r²SCANh predicts that La17YBi6O36 in P1 has a unit-cell volume of 1074 Å³ and a number of atoms in the cell of 60.
r²SCAN predicts that VMoN in I41md has a unit-cell volume of 133.3 Å³, a number of formula units Z of 4 and a volume per atom of 11.11 Å³.
r²SCAN+rVV10 predicts that tetragonal Ba5Te3F4 in P4/mmm, tetragonal has a unit-cell volume of 339.5 Å³ and a number of atoms in the cell of 12.
r²SCAN+D4 gives YBiAlTe3 in P-3m1 a unit-cell volume (12 atoms) of 418.7 Å³.
r²SCAN+rVV10 gives orthorhombic ZrBrCl2 in Pmmn, orthorhombic a unit-cell volume of 447.2 Å³ and a number of formula units Z of 4.
r²SCAN predicts that rhombohedral CoGaGe in R-3m, rhombohedral has a unit-cell volume (hexagonal axes) of 262.3 Å³ and a number of atoms in the cell of 18.
r²SCAN gives orthorhombic Ni5Ge in Cmmm, orthorhombic a unit-cell volume (Z = 2) of 130.6 Å³ and a volume per atom of 10.88 Å³.
r²SCAN0 predicts that tetragonal CsAg7Bi8F32 in P4/mmm, tetragonal has a unit-cell volume of 744.5 Å³ and a number of formula units Z of 1.
GGA-PBEsol gives monoclinic Al2Si2SO5 in Cm, monoclinic a unit-cell volume of 235.8 Å³ and a number of atoms in the cell of 20.
r²SCAN+rVV10 gives monoclinic HfWSe4 in C2/m, monoclinic a unit-cell volume of 271.2 Å³ and a number of atoms in the cell of 12.
HISS gives monoclinic Au2Ga2S3Se in C2, monoclinic a unit-cell volume (16 atoms) of 347.9 Å³.
WC predicts that tetragonal Sr2Cd2SiGe in P4mm, tetragonal has a unit-cell volume (6 atoms) of 151.3 Å³.
RPBE predicts that cubic cadmium oxide in F-43m, cubic has a unit-cell volume (8 atoms) of 138.7 Å³.
r²SCAN+rVV10 predicts that CsVCl6 in R-3m has a unit-cell volume (hexagonal axes, Z = 3) of 685.9 Å³.
CHGNet 0.3.0 (machine-learned potential) predicts that α-diplatinum silicide (remark: doubtful) has a unit-cell volume (Z = 2) of 94.50 Å³ and a volume per atom of 15.75 Å³.
PBEsol+D3 gives monoclinic Sb4STe5 in Pm, monoclinic a unit-cell volume of 300.0 Å³, a number of atoms in the cell of 10 and a volume per atom of 30.00 Å³.
r²SCAN+rVV10 gives NaPbAsTe3 in Cm a unit-cell volume of 369.7 Å³ and a number of atoms in the cell of 12.
PET-OMat-S (machine-learned potential) predicts that NaLaHf2O6 in Fm-3m has a unit-cell volume of 553.8 Å³ and a number of atoms in the cell of 40.
GGA-PBEsol predicts that orthorhombic Au2AgSn in Cmcm, orthorhombic has a unit-cell volume of 297.7 Å³ and a number of atoms in the cell of 16.
r²SCAN gives tetragonal bismuth telluride in I41md, tetragonal (remark: doubtful: it relaxed to a cell whose proportions differ from the given one's by over 8%) a unit-cell volume of 842.1 Å³ and a number of formula units Z of 4.
LDA predicts that trigonal Ba3Al2MoO9 in P-3m1, trigonal has a unit-cell volume (Z = 1) of 178.9 Å³ and a volume per atom of 11.93 Å³.
r²SCAN predicts that monoclinic MgCdS2 in Cm, monoclinic has a unit-cell volume of 383.5 Å³ and a number of formula units Z of 4.
rVV10 gives CO2-III in Cmce (remark: doubtful: two programs disagree under rVV10) a unit-cell volume (12 atoms) of 167.9 Å³ and a volume per atom of 13.99 Å³.
r²SCAN+rVV10 predicts that ScHBr in R-3m has a unit-cell volume (hexagonal axes) of 306.5 Å³ and a number of formula units Z of 6.
HSE predicts that orthorhombic MgZn5O6 in Pmn21, orthorhombic has a unit-cell volume of 299.3 Å³ and a number of formula units Z of 2.
PBE+U gives tetragonal Co2VP2O9 in I4cm, tetragonal a unit-cell volume (56 atoms) of 751.5 Å³.
GGA-PBEsol predicts that cubic CaHe2TiF6 in Fm-3m, cubic has a unit-cell volume of 560.3 Å³ and a number of formula units Z of 4.
r²SCAN gives rhombohedral MgAg3In3 in R-3, rhombohedral a unit-cell volume (hexagonal axes, Z = 6) of 932.4 Å³ and a volume per atom of 22.20 Å³.
r²SCAN+rVV10 gives hexagonal Y3Co2Zn4 in P-6, hexagonal a unit-cell volume (Z = 1) of 161.4 Å³.
MACE-MPA-0+D3(BJ) (machine-learned potential) gives SnSi2CO8 in C2 a unit-cell volume of 286.6 Å³ and a number of formula units Z of 2.
r²SCAN gives weberite-type Gd3NbO7 in C2221, orthorhombic a unit-cell volume of 607.2 Å³ and a number of formula units Z of 4.
r²SCAN+rVV10 predicts that monoclinic Na2Ag2PuTe4 in C2/m, monoclinic has a unit-cell volume (Z = 2) of 508.0 Å³.